Within SevenNet-0 (machine-learned potential), Hg3Pb2Se5 (R3m) is found to have a lowest optical-branch frequency at the BZ center (negative for an imaginary mode) of 10.01 1/cm.
Within r2SCAN, Na2SnTeO6 (P-31c) is found to have a dimensionless Fröhlich coupling strength for electrons of 2.14, an electron-polaron binding energy E_b of 127 meV, an electron effective mass including polaronic renormalisation of 0.65 m_0, a Fröhlich coupling constant α for holes of 11.0 and an averaged LO-phonon energy E_LO of 58 meV.
a rhombohedral MoS2(0001)/CaFe2O4-type SrIn2O4(100) junction was studied in r2SCAN+rVV10, where its interface separation energy equals 0.58 J m-2, its minimum interfacial distance equals 2.67 Å and its interfacial dipole shift equals -0.56 eV.
YbIr (Pm-3m) was studied in r2SCAN, where its mean Yb Bader volume equals 13.5 Å³ and its mean Ir Bader volume equals 24.3 Å³.